DFT results

crystal, symmetry, system, method, result
IrNb, -, "thin film exposing the (101) face, ≈9 Å thick, Nb → V substitution at the outermost Nb sites", PBEsol+SOC, density of states within about 0.2 eV of the Fermi energy 1.156 states/eV per atom; maximum spin magnetic moment on a single atom 0.924 Bohr magnetons; magnitude of the largest atomic orbital magnetic moment 0.016 Bohr magnetons
IrCoGe2, Pmn2_1, -2% [010] uniaxial strain, r2SCAN+SOC, density of states within about 0.2 eV of the Fermi energy 0.700 states/eV per atom
Sr2Rh3Pt, R-3m, at 2.5 GPa, LDA, density of states within about 0.2 eV of the Fermi energy 0.864 states/eV per atom
InNi2U2, P4/mbm, -, PBEsol, density of states within about 0.2 eV of the Fermi energy 2.386 states/eV per atom; near-EF spin polarization 69.43 %; maximum spin magnetic moment on a single atom 1.025 Bohr magnetons